| Compound | Space group | Case | Functional | Remark | Result | experiment |
|---|---|---|---|---|---|---|
| IrHfGe | P-6m2 | - | r²SCAN | doubtful | ω_p (basal plane) 4.405 eV | - |
| a-Si30.9B6.8O43N19.3 | - | - | r2SCAN+rVV10 | a learned potential made the glass | mean Born effective charge of boron 2.01 e; mean Born effective charge of nitrogen -1.99 e; mean Born effective charge of oxygen -1.72 e; mean Born effective charge of silicon 3.21 e | - |
| SnCu2Li | P6_3/mmc | compare: mixture | RPBE against the same mixture relaxed again | - | energy above the competing-phase mixture (RPBE) 2 meV per atom | - |
| cubic SrZrO3(110)/Sb2Se3(100) interface | - | - | r2SCAN+rVV10 with HSE06 band edges | - | band offset VBM(SrZrO3) − VBM(Sb2Se3) -1.43 eV; band offset CBM(SrZrO3) − CBM(Sb2Se3) 2.08 eV | - |
| chalcopyrite BeSiN2 | - | - | r²SCAN | - | density 3.25 g cm⁻³; E_coh 5.91 eV per atom | BeSiN2 (wurtzite, P63mc): density 3.24 g/cm³ (X-ray density) |
| ScPt on Ga2AsP(001) | - | - | r²SCAN | - | interfacial energy σ 0.40 J m-2 | - |
| GaMn8Ti3 | Cm | - | r²SCAN | - | K_0 72 GPa | - |
| Pb2Cs2O3 | I2_13 | - | r2SCAN+rVV10 | - | vibrational Helmholtz free energy at 50 K 31 meV per atom; vibrational Helmholtz free energy at 100 K 25 meV per atom; vibrational Helmholtz free energy at 200 K 0.0 meV per atom; vibrational Helmholtz free energy at 298 K -36 meV per atom; vibrational Helmholtz free energy at 600 K -186 meV per atom; vibrational Helmholtz free energy at 1000 K -445 meV per atom | - |
| SrPdSb | Pnma | - | r²SCAN | - | ΔH_f -0.99 eV per atom | - |
| ZnPbF6 | R-3 | +1% uniaxial strain along [1-100] | HSE06 | - | theoretical minimum vertical band gap 4.165 eV; E(ε) − E(0) 0.124 meV per atom; σ_uniaxial (tensile > 0) 0.274 GPa | - |
| Ni2AuCd | P4/mmm | -0.5% uniaxial strain along [100] | HSEsol+SOC | - | V/N 13.7 A^3/atom | - |
| Y2Si2O7 | Pnma | - | HSE06 | - | theoretical E_gap 7.02 eV | - |
| V5CsSe8 | C2/m | - | r²SCAN | - | zz component of the Cs electric-field-gradient tensor in its principal axis system 9.47 ×10²¹ V/m²; (V_xx − V_yy)/V_zz at the Cs site 0.39; Cs quadrupolar coupling constant C_Q (absolute value) 0.785 MHz; position of the highest-frequency peak in the cesium NQR spectrum 0.166 MHz | - |
| ScRu2Al | P4/mmm | - | r²SCAN | - | ΔH_f -0.63 eV per atom | - |
| AuSr3N | Pm-3m | - | r2SCAN+rVV10 | - | zz component of the Sr electric-field-gradient tensor in its principal axis system -23.2 ×10²¹ V/m²; (V_xx − V_yy)/V_zz at the Sr site 0.00; Sr quadrupolar coupling constant C_Q (absolute value) 171 MHz; position of the highest-frequency peak in the strontium NQR spectrum 28.5 MHz; zz component of the Au electric-field-gradient tensor in its principal axis system 0.00 ×10²¹ V/m²; zz component of the N electric-field-gradient tensor in its principal axis system 0.00 ×10²¹ V/m² | - |
| YInTeS | R3m | - | r2SCAN+rVV10 | - | K_0 32 GPa | - |
| RhKAs2O7 | P-1 | - | r²SCAN | - | m*_DOS (electrons) 3.1 mₑ; effective density of states in the conduction band at room temperature 1.4e+20 cm^-3; splitting between the lowest and second-lowest conduction bands 0.19 eV; hole effective mass m_p* 5.4 mₑ; density of states effective mass of holes 5.4 mₑ; N_V (300 K) 3.2e+20 cm^-3 | - |
| Ga2Mg3Ba | C2/m | - | MS2 | - | density 3.82 g cm⁻³; density of states at the Fermi energy 0.45 per eV per atom | - |
| W | Pm-3n | - | r²SCAN | - | max. phonon frequency 248 1/cm; average phonon frequency ⟨ω⟩ 156 1/cm; Θ_D from the first moment of the phonon DOS 299 K; largest gap in the vibrational density of states (VDOS) 0 1/cm; zero-point energy (ZPE) 29.0 meV per atom; gravimetric heat capacity at constant volume (298 K) 0.129 J/g·K | W (Im-3m): Debye temperature 383 K (calorimetric, low-temperature limit) |
| bixbyite In2O3 | Ia-3 | interstitial oxygen next to silicon on the indium site | PBE0 | - | trap level E_t − E_v (+2/+3) 0.72 eV; trap level E_t − E_v (+1/+2) 1.03 eV; trap level E_t − E_v (-1/+1) 2.61 eV | - |
| MnGeO4 | Cmmm | - | r²SCAN | - | theoretical E_gap 1.23 eV | - |
| Ba4PC | P2/m | - | optB86b-vdW | - | density of electronic states g(E) within roughly 0.2 eV on either side of the Fermi level 0.744 states/eV per atom | - |
| C10H10F4N3NbO | Cc | - | r2SCAN+rVV10 | - | average Bader volume of Nb 8.9 Å^3; average Bader volume of C 9.9 Å^3; average Bader volume of O 16.2 Å^3; average Bader volume of N 13.9 Å^3; average Bader volume of H 5.1 Å^3; average Bader volume of F 16.1 Å^3 | - |
| Au6AgPt | P4/mmm | - | r²SCAN | - | ΔH_f -0.02 eV per atom | - |